VSc<sub>2</sub>O<sub>5</sub> [Pna2<sub>1</sub>, no. 33] | r2SCAN+U | enthalpy of formation: -3.4 eV per atom